Calculated properties

Task: estimate the PBEsol result for Sn2Ba4SeS7 [P1] (remark: doubtful: the cells may differ in a second way, such as a distortion that only some of them made, so their differences needn't come from the stated change).
Answer: average high-frequency dielectric constant 5.384

Task: estimate the PBEsol result for AgTeO [P1] (-2% biaxial strain in the (001) plane) (remark: doubtful).
Answer: average high-frequency dielectric constant 11.79 and static refractive index n(0) averaged over directions 3.433